1. monoclinic Cs2RbBAs2 (space group No. 15): r2SCAN+rVV10 band centre from the valence band top (filled shells, As 4s) -9.43 eV, electrons per atom (filled shells, As 4p) 4.1, band centre from the valence band top (filled shells, As 4p) -1.33 eV
2. trigonal InGaWO6 (space group No. 163), T = 300 K: DFT (r2SCAN) frequency below which heat is carried in 100 nm grains (50%) 75 cm-1, frequency below which heat is carried in 100 nm grains (90%) 230 cm-1
3. tetragonal La3BiO4 (space group No. 123): DFT (r2SCAN) (remark: the magnetic order is undecided) largest atomic moment 0.24 μB, magnetisation 0.00 T, size of the spin polarisation at Fermi level 0.00 %, lead of parallel spins over the best other order -3 meV per magnetic atom
4. monoclinic Mg2Ag3Au4 (space group No. 12): DFT (r2SCAN) mean interband ε2 from 800 to 2500 nm 43
5. cubic Mg2RuH6 (space group No. 225), pressure: 12 GPa: HSE06+BSE refractive index at 589 nm with excitons 2.479
6. rhombohedral SnSe2 (tin diselenide) (space group No. 166), pressure: 4.5 GPa: vdW-DF-cx (remark: without LO-TO splitting) top optical phonon 250 cm-1
7. monoclinic BaSr5S6 (space group No. 12), T = 600 K: r2SCAN+rVV10 cubic forces at classical thermal displacements percent of harmonic 25, four phonon percent of heat carrying phonons scattering 11
8. tetragonal LaHfRh2 (space group No. 123): DFT-PBEsol lowest optical phonon at the zone centre (negative if imaginary) 59.98 cm⁻¹
9. VNiB3 (space group Cmcm): DFT (r2SCAN) energy of formation -0.57 eV/atom
10. tetragonal Au4GaSnSb2 (space group No. 139): DFT (r2SCAN) mean Bader basin volume (Au) 24.5 Å³, mean Bader basin volume (Ga) 15.9 Å³, mean Bader basin volume (Sn) 20.8 Å³, mean Bader basin volume (Sb) 21.8 Å³
11. VGe2O6 (space group C2/c), (001) surface, 10.4 Å film: DFT (r2SCAN) net moment 0.11 μB/atom
12. triclinic Ba3SrSb2O9 (space group No. 2): r2SCAN+SOC valence spin splitting 0.00 meV, valence spin splitting coefficient α 0.00 eV Å, conduction spin splitting 0.00 meV, conduction spin splitting coefficient α 0.00 eV Å
13. CsIrSe2 (space group P63/mmc), on the lattice of CsIrS2: DFT (r2SCAN) lowest optical phonon at the zone centre (negative if imaginary) 42.43 cm⁻¹, mean electronic relative permittivity 9.457, long-wavelength refractive index (mean over directions) 3.075
14. monoclinic K2CdHfS4 (space group No. 10): DFT (r2SCAN) mean Bader basin volume (K) 20.6 Å³, mean Bader basin volume (Cd) 17.1 Å³, mean Bader basin volume (Hf) 12.6 Å³, mean Bader basin volume (S) 30.0 Å³
15. ScNb3S6 (space group P6322): DFT (r2SCAN) gap slope with pressure -3.7 meV/GPa, computed gap slope with log volume 0.34 eV, computed least direct gap slope with log volume -1.64 eV, hydrostatic bulk modulus 92.7 GPa
16. hexagonal RhAuZn (space group No. 194): DFT (r2SCAN) states at the Fermi level per eV per atom of its element (Rh 4d) 0.28, states at the Fermi level per eV per atom of its element (Au 5d) 0.051, states at the Fermi level per eV per atom of its element (Zn 3d) 0.005
17. monoclinic C7H3BrFNO3 (space group No. 4): r2SCAN+rVV10 bulk over shear modulus 2.09, longitudinal sound speed 3.44 km/s, transverse sound speed 1.86 km/s, mean sound speed 2.07 km/s, Debye temperature 271 K, minimum lattice thermal conductivity 0.77 W/(m K)
18. C4H8Br4Si (space group P-421c): r2SCAN+rVV10 electron mass (in the ab plane) 1.6 m_e, electron mass (along c) 1.4 m_e
19. orthorhombic Ba2AuCd5 (space group No. 38): DFT (r2SCAN) density 7.50 g/cm³, energy above competing phases 64 meV/atom, cohesive energy 1.97 eV/atom, states at Fermi level 0.59 per eV per atom
20. Fm-3m TiC(100) on Cmc21 K2S3(110): r2SCAN+rVV10 shortest distance across 2.60 Å, interface dipole 1.09 eV
21. cubic Pb6SiO8 (space group No. 216): SCAN computed smallest direct gap 2.607 eV
22. orthorhombic Ag2CdSnSe2S2 (space group No. 42), H at an interstitial site: hybrid DFT (HSE06) transition level above valence band (+1/0) 0.89 eV, transition level below conduction band (+1/0) 0.01 eV
23. monoclinic NaAuTe2 (space group No. 12): DFT (r2SCAN) density of states within about 0.2 eV of the Fermi level 0.154 states/eV per atom, mean Fermi velocity 8.740 10⁵ m/s
24. tetragonal In2SiTe (space group No. 122): AFQMC on cohesion (with the RPA's size correction) cohesive energy by AFQMC 3.21 eV per atom, share of the cohesive energy that comes from correlation 44.9 %
25. monoclinic CaWF5 (space group No. 15): r2SCAN+U computed band gap 3.52 eV
26. orthorhombic Ga2Mo3O12 (gallium molybdate) (space group No. 60): r2SCAN+U+rVV10 net moment 0.00 μB/atom
27. tetragonal La2Ni3AgSi4 (space group No. 115): DFT (r2SCAN) plasma frequency 4.45 eV, rms Fermi velocity 5.42 ×10⁵ m/s, resistivity times mean free path 13.6 ×10⁻¹⁶ Ω m², lowest plasma frequency 3.42 eV, highest plasma frequency 4.89 eV, resistivity times mean free path along best axis 11.3 ×10⁻¹⁶ Ω m²
28. orthorhombic Ba5Ga2Se8 (space group No. 64): r2SCAN+rVV10 elastic constant (C11) 65.4 GPa, elastic constant (C12) 28.2 GPa, elastic constant (C13) 24.5 GPa, elastic constant (C22) 61.6 GPa, elastic constant (C23) 16.4 GPa, elastic constant (C33) 68.0 GPa
29. Ni0.5Pd0.5 amorphous alloy: DFT (r2SCAN) (remark: a learned potential made the glass; some cells are partly ordered) density 10.5 g/cm³
30. triclinic CsBa3Ga5Se10Cl2 (010) surface (space group No. 1): r2SCAN+rVV10 surface energy 0.46 J/m2
31. monoclinic Bi2Sb2SSeTe4 (space group No. 8): MACE-MPA-0+D3(BJ) (machine-learned potential) lowest optical phonon at the zone centre (negative if imaginary) 41.71 cm⁻¹
32. monoclinic Ba(VO)2(HSeO3)2(SeO3)2 (space group No. 14): r2SCAN+U energy above hull 0.0 meV/atom, density 4.27 g/cm³